Simulation summary

We ran the study of adsorption in BEEF-vdW (on RPBE's structures) on B20 PtAl(100) surface (P2₁3) and found that its BEEF-vdW ensemble uncertainty in the H adsorption energy is 0.11 eV, its BEEF-vdW ensemble spread in ΔE_ads(CO) is 0.16 eV and its BEEF-vdW ensemble spread of the difference between the H* and CO* binding energies is 0.13 eV.